| Compound | Symmetry | Theory | Result |
|---|---|---|---|
| monoclinic Au2Cs2Se4Th | C2/m, monoclinic | PET-MAD-S 1.6 (machine-learned potential) | unit cell volume 601.0 Å³; number of formula units Z 2; volume per atom 33.39 Å³ |
| CaGa2S2Te2 | C2 | PBEsol | unit cell volume (Z = 2) 393.3 Å³ |
| Sr2Ca2Sn3PbTe8 | C2/m | HSE06 | unit cell volume 1097 Å³; number of formula units Z 2; volume per atom 34.28 Å³ |
| monoclinic Fe2Ni2PdPt2 | C2/m, monoclinic | PET-OMat-S (machine-learned potential) | unit cell volume (Z = 2) 179.0 Å³ |